Simulation summary

| formula | space group | method | cell volume V [Å³] | number of atoms in the cell |
|---|---|---|---|---|
| tetragonal Ca4Cu4SbAs3 | I4mm | r2SCAN+D4 | 481.4 | 24 |